crystal & space group & functional & remark & result \\
\hline
zinc-blende cadmium telluride & - & LDA & - & cell volume 265.3 Å³; number of formula units Z 4; volume per atom 33.16 Å³ \\
tetragonal GaAlSb$_2$ & P-4m2, #115 & PET-MAD-S 1.6 (machine-learned potential) & - & cell volume 117.0 Å³; number of atoms in the cell 4; volume per atom 29.25 Å³ \\
hexagonal PbSrTi$_2$O$_6$ & P-6m2, #187 & r²SCAN & - & cell volume 135.3 Å³; number of formula units Z 1 \\
monoclinic Pb$_2$Zr$_3$S$_8$ & C2/m, #12 & r2SCAN+rVV10 & - & cell volume 655.2 Å³; number of atoms in the cell 26 \\
hexagonal DyMgGa & P-62m, #189 & r²SCAN & - & cell volume (Z = 3) 200.3 Å³ \\
rhombohedral Al$_4$As$_3$ & R-3m, #166 & PET-OMat-S (machine-learned potential) & - & cell volume (hexagonal axes, 21 atoms) 403.0 Å³ \\
tetragonal Ca$_5$Ga$_4$Sn & P4/mmm, #123 & PBEsol & - & cell volume (10 atoms) 242.6 Å³ \\
tetragonal Al$_2$Sc$_2$Zr & I4/mmm, #139 & TM & - & cell volume 202.3 Å³; number of formula units Z 2 \\
Ti6ZnSb2 & P-62m & r²SCAN & - & cell volume 161.5 Å³; number of formula units Z 1; volume per atom 17.95 Å³ \\
tetragonal YInN$_2$ & I4$_1$/amd, #141 & PET-OMat-S+D3(BJ) (machine-learned potential) & - & cell volume 218.1 Å³; number of atoms in the cell 16; volume per atom 13.63 Å³ \\
rhombohedral InGa$_5$AlSb$_7$ & R3m, #160 & PET-OMat-S+D3(BJ) (machine-learned potential) & - & cell volume (hexagonal axes, Z = 3) 1248 Å³ \\
hexagonal Ba$_3$MgSb$_2$O$_9$ & P6$_3$/mmc, #194 & BLYP & - & cell volume 459.9 Å³; number of formula units Z 2 \\
C14 HfAl$_2$ & P6$_3$/mmc, #194 & MS2 & - & cell volume 203.0 Å³; number of atoms in the cell 12 \\
Zr8CoPd2Cd & P4/mmm & PBE & - & cell volume (Z = 1) 245.0 Å³; volume per atom 20.42 Å³ \\
monoclinic lutetium hydroxide & Cc, #9 & r2SCAN+D4 & - & cell volume (Z = 4) 260.7 Å³ \\
orthorhombic HfVH$_3$ & Cmcm, #63 & MACE-MPA-0 (machine-learned potential) & - & cell volume 170.7 Å³; number of atoms in the cell 20; volume per atom 8.533 Å³ \\
hexagonal MnNi$_3$Ge$_2$ & P6$_3$/mmc, #194 & r2SCAN+rVV10 & - & cell volume (Z = 2) 146.8 Å³ \\
tetragonal Ga$_2$AlTe$_4$ & I-42m, #121 & r2SCAN-L & doubtful: it relaxed to a cell whose proportions differ from the given one's by over 8% & cell volume 455.6 Å³; number of atoms in the cell 14 \\
rhombohedral MgFeS$_2$ & R-3m, #166 & r²SCAN & - & cell volume (hexagonal axes, Z = 3) 201.5 Å³ \\
tetragonal CrO(PO$_4$) & P4/n, #85 & r2SCAN+U+rVV10 & - & cell volume (14 atoms) 152.5 Å³ \\
orthorhombic LaFe$_2$O$_5$ & Pbam, #55 & r2SCAN+U & - & cell volume (Z = 4) 392.3 Å³; volume per atom 12.26 Å³ \\
triclinic Zr$_3$(AsO$_4$)$_4$(O$_2$)$_2$ & P-1, #2 & r²SCAN & - & cell volume 433.9 Å³; number of atoms in the cell 27; volume per atom 16.07 Å³ \\
monoclinic CoPtGeSi & P2$_1$, #4 & PET-OMat-S (machine-learned potential) & - & cell volume 112.1 Å³; number of atoms in the cell 8 \\
cubic RbSrBO$_3$ & P2$_1$3, #198 & r²SCAN & - & cell volume (Z = 4) 457.9 Å³ \\
Mg2HfZrRh2Ga2 & Fmm2 & PET-MAD-S 1.6 (machine-learned potential) & - & cell volume 1108 Å³; number of atoms in the cell 64 \\
monoclinic BaSrLuBiO$_6$ & P2$_1$, #4 & r²SCAN & - & cell volume (Z = 2) 300.8 Å³ \\
tetragonal gadolinium ditelluride & P4/nmm, #129 & r2SCAN+rVV10 & - & cell volume (Z = 2) 175.7 Å³; volume per atom 29.28 Å³ \\
InGa3PBi3 & Amm2 & PET-OMat-S (machine-learned potential) & - & cell volume 506.8 Å³; number of atoms in the cell 16 \\
LiInP2Se6 & P-31c & HSEsol & - & cell volume 482.0 Å³; number of atoms in the cell 20 \\
CuAu-ordered GaAlAs2 & P-4m2 & PBEsol & - & cell volume 91.99 Å³; number of atoms in the cell 4; volume per atom 23.00 Å³ \\
rhombohedral AgCu$_3$O$_2$ & R-3m, #166 & r2SCAN+rVV10 & - & cell volume (hexagonal axes, 18 atoms) 249.7 Å³ \\
2H-TaSe2 & P63/mmc & vdW-DF-cx & - & cell volume (6 atoms) 130.6 Å³; volume per atom 21.77 Å³ \\